Computed values

With DFT (r2SCAN), we obtain for PdCu₆Ga in P6̄m2, no. 187 an average Bader volume of Pd of 15.6 Å^3, an average Bader volume of Cu of 11.6 Å^3 and an average Bader volume of Ga of 13.0 Å^3.
Calculations on Ag5Au6Bi in Immm with DFT (r2SCAN) yield an average Bader volume of Ag of 16.2 Å^3, an average Bader volume of Au of 19.8 Å^3 and an average Bader volume of Bi of 21.0 Å^3.
With r²SCAN+rVV10, we obtain for Ba2InZrTe5 in Cmc21 an average Bader volume of Ba of 28.4 Å^3, an average Bader volume of In of 23.1 Å^3, an average Bader volume of Zr of 17.7 Å^3 and an average Bader volume of Te of 43.7 Å^3.
Calculations on Y₂Rh₅AgB₂ in P4/mbm, no. 127 with DFT (r2SCAN) yield an average Bader volume of Y of 13.2 Å^3, an average Bader volume of Rh of 17.3 Å^3, an average Bader volume of Ag of 17.1 Å^3 and an average Bader volume of B of 7.9 Å^3.
With DFT (r2SCAN), we obtain for Ba₄Nb₁₄O₂₃ in Cmmm, no. 65 an average Bader volume of Ba of 22.0 Å^3, an average Bader volume of Nb of 12.1 Å^3 and an average Bader volume of O of 12.3 Å^3.
Calculations on KCeTe₄ in P4/nbm, no. 125 with r²SCAN+rVV10 yield an average Bader volume of K of 22.3 Å^3, an average Bader volume of Ce of 22.0 Å^3 and an average Bader volume of Te of 41.4 Å^3.
With DFT (r2SCAN), we obtain for Ti3AlC2 in P63/mmc an average Bader volume of Ti of 9.2 Å^3, an average Bader volume of Al of 22.6 Å^3 and an average Bader volume of C of 12.8 Å^3.
Calculations on Na₂Ti(PO₄)₂ in P3̄, no. 147 with DFT (r2SCAN) yield an average Bader volume of Na of 9.4 Å^3, an average Bader volume of Ti of 6.8 Å^3, an average Bader volume of P of 2.8 Å^3 and an average Bader volume of O of 16.0 Å^3.
Calculations on LiSr₂PuO₆ in P2₁/c, no. 14 with r²SCAN+U yield an average Bader volume of Li of 3.2 Å^3, an average Bader volume of Sr of 16.5 Å^3, an average Bader volume of Pu of 12.6 Å^3 and an average Bader volume of O of 14.4 Å^3.
With r²SCAN+rVV10, we obtain for Ca₂SnI₆ in P3̄1m, no. 162 an average Bader volume of Ca of 14.6 Å^3, an average Bader volume of Sn of 25.0 Å^3 and an average Bader volume of I of 51.2 Å^3.
Calculations on K₃Tl₃ZnF₈ in R3̄m, no. 166 with DFT (r2SCAN) yield an average Bader volume of K of 19.2 Å^3, an average Bader volume of Tl of 29.2 Å^3, an average Bader volume of Zn of 8.9 Å^3 and an average Bader volume of F of 15.7 Å^3.
Calculations on BaOsF₆ in R3̄, no. 148 with DFT (r2SCAN) yield an average Bader volume of Ba of 23.0 Å^3, an average Bader volume of Os of 11.7 Å^3 and an average Bader volume of F of 13.4 Å^3.
With DFT (r2SCAN), we obtain for Hf₂Zr₃NbN₆ in C2/m, no. 12 an average Bader volume of Hf of 10.7 Å^3, an average Bader volume of Zr of 11.3 Å^3, an average Bader volume of Nb of 12.8 Å^3 and an average Bader volume of N of 12.0 Å^3.
Calculations on ZrRu₂ in Fd3̄m, no. 227 with DFT (r2SCAN) yield an average Bader volume of Zr of 13.8 Å^3 and an average Bader volume of Ru of 17.7 Å^3.
Calculations on Ta₄CN₃ in Pm3̄m, no. 221 with DFT (r2SCAN) yield an average Bader volume of Ta of 10.8 Å^3, an average Bader volume of C of 11.4 Å^3 and an average Bader volume of N of 10.4 Å^3.
With r²SCAN+rVV10, we obtain for CsNiPaSe₃ in P2₁/m, no. 11 an average Bader volume of Cs of 36.6 Å^3, an average Bader volume of Ni of 14.1 Å^3, an average Bader volume of Pa of 20.2 Å^3 and an average Bader volume of Se of 32.7 Å^3.
Calculations on Tl₃Cu₂NiBr₉ in P3̄m1, no. 164 with r²SCAN+U+rVV10 yield an average Bader volume of Tl of 30.2 Å^3, an average Bader volume of Cu of 11.4 Å^3, an average Bader volume of Ni of 10.8 Å^3 and an average Bader volume of Br of 29.7 Å^3.
Calculations on Sr2Ca5Sn3N2 in Cmmm with DFT (r2SCAN) yield an average Bader volume of Sr of 20.2 Å^3, an average Bader volume of Ca of 15.2 Å^3, an average Bader volume of Sn of 49.4 Å^3 and an average Bader volume of N of 21.3 Å^3.
Calculations on SrMg₂Zn₂Si₂ in R3̄m, no. 166 with DFT (r2SCAN) yield an average Bader volume of Sr of 20.3 Å^3, an average Bader volume of Mg of 6.5 Å^3, an average Bader volume of Zn of 21.4 Å^3 and an average Bader volume of Si of 31.8 Å^3.
Calculations on AgMgF6 in P-1 with DFT (r2SCAN) yield an average Bader volume of Ag of 10.9 Å^3, an average Bader volume of Mg of 4.6 Å^3 and an average Bader volume of F of 13.9 Å^3.
With DFT (r2SCAN), we obtain for Ti3Nb3Au2 in R32 an average Bader volume of Ti of 11.2 Å^3, an average Bader volume of Nb of 17.7 Å^3 and an average Bader volume of Au of 24.9 Å^3.
Calculations on BaLaAu₂ in Pmn2₁, no. 31 with DFT (r2SCAN) yield an average Bader volume of Ba of 29.1 Å^3, an average Bader volume of La of 24.3 Å^3 and an average Bader volume of Au of 34.0 Å^3.
With DFT (r2SCAN), we obtain for CaScIn2 in Fm-3m an average Bader volume of Ca of 14.2 Å^3, an average Bader volume of Sc of 14.8 Å^3 and an average Bader volume of In of 35.5 Å^3.
Calculations on ZrTi₂As in Cmcm, no. 63 with DFT (r2SCAN) yield an average Bader volume of Zr of 18.1 Å^3, an average Bader volume of Ti of 14.8 Å^3 and an average Bader volume of As of 23.6 Å^3.
Calculations on PdIrSbO₆ in P3̄1c, no. 163 with DFT (r2SCAN) yield an average Bader volume of Pd of 13.9 Å^3, an average Bader volume of Ir of 11.5 Å^3, an average Bader volume of Sb of 9.3 Å^3 and an average Bader volume of O of 11.6 Å^3.
With DFT (r2SCAN), we obtain for LaGaGe2O7 in P21/c an average Bader volume of La of 17.5 Å^3, an average Bader volume of Ga of 8.0 Å^3, an average Bader volume of Ge of 7.8 Å^3 and an average Bader volume of O of 14.2 Å^3.
Calculations on Sr₂Ag₃AuZn₄ in P4̄m2, no. 115 with DFT (r2SCAN) yield an average Bader volume of Sr of 19.8 Å^3, an average Bader volume of Ag of 25.3 Å^3, an average Bader volume of Au of 27.2 Å^3 and an average Bader volume of Zn of 18.3 Å^3.
With DFT (r2SCAN), we obtain for TaNbGe in Fmmm, no. 69 an average Bader volume of Ta of 17.2 Å^3, an average Bader volume of Nb of 16.1 Å^3 and an average Bader volume of Ge of 17.4 Å^3.
With DFT (r2SCAN), we obtain for RhIn₅ in I4/mcm, no. 140 an average Bader volume of Rh of 20.7 Å^3 and an average Bader volume of In of 22.9 Å^3.
Calculations on ZrTaNb2 in Fm-3m with DFT (r2SCAN) yield an average Bader volume of Zr of 15.7 Å^3, an average Bader volume of Ta of 21.3 Å^3 and an average Bader volume of Nb of 19.6 Å^3.
Calculations on LiPrGe2 in Pnma with DFT (r2SCAN) yield an average Bader volume of Li of 3.6 Å^3, an average Bader volume of Pr of 22.6 Å^3 and an average Bader volume of Ge of 28.9 Å^3.
With DFT (r2SCAN), we obtain for Ca2Pd4Sn3Bi in P-4m2 an average Bader volume of Ca of 15.6 Å^3, an average Bader volume of Pd of 24.5 Å^3, an average Bader volume of Sn of 24.6 Å^3 and an average Bader volume of Bi of 27.8 Å^3.